Compound; Symmetry; Method; Remark; Result
BaAu2BiSb; P4/nmm; r2SCAN+rVV10; -; resistivity times mean free path along worst axis 53.8 ×10⁻¹⁶ Ω m²
Mn₂O₁₀P₃; P1̄, No. 2; r2SCAN+U; -; "shear modulus 20.0 GPa; Young's modulus 52.1 GPa; Poisson ratio 0.30; density 2.62 g/cm³; hydrostatic bulk modulus 35.6 GPa; universal anisotropy index 2.5"
NbO₅Sc₂; Pmmn, No. 59; r²SCAN; -; computed least direct gap 0.55 eV
AsLi₂Ni₃; R3̄m, No. 166; HSE06; doubtful: it includes the strain energy of another functional's geometry; formation energy -0.36 eV per atom